First-principles data

Crystal & Space group & Theory & Result \\
\hline
Rb3Pb2NpSe6 & C2/m & r²SCAN+rVV10 & cell volume V 766.1 Å³; number of atoms in the cell 24; volume per atom 31.92 Å³ \\
Pt3Ni3Fe2 & No. 166 & r2SCAN & cell volume (hexagonal axes) 313.2 Å³; number of formula units Z 3 \\
Nb5Ta5Ge6 & No. 8 & PBEsol & unit cell volume 523.7 Å³; number of formula units Z 2 \\
gamma-molybdenum monocarbide & - & HSE06 & volume of the unit cell 20.24 Å³; number of atoms in the cell 2 \\
Cs2SnBr2Cl2I2 & Fmmm & r²SCAN+D3(BJ)-ATM+SOC & volume of the unit cell (Z = 4) 1347 Å³; volume per atom 37.41 Å³ \\
NaSb & F-43m & PBE & unit-cell volume 341.4 Å³; number of formula units Z 4 \\
4H-silicon carbide & No. 186 & r2SCAN & volume of the unit cell (Z = 4) 82.64 Å³ \\
BiSnSe2Br & Pnma & r²SCAN+rVV10 & unit-cell volume (20 atoms) 615.2 Å³ \\
In2Lu4O9 & No. 12 & HSE06 & unit cell volume 381.3 Å³; number of formula units Z 2 \\
AlGa2As2P & No. 119 & PBE & cell volume 272.4 Å³; number of formula units Z 2 \\
In3Co2Ti3 & No. 189 & r2SCAN & unit cell volume 131.2 Å³; number of formula units Z 1; volume per atom 16.41 Å³ \\
rock-salt gallium phosphide & - & PBEsol & conventional cell volume (8 atoms) 131.8 Å³ \\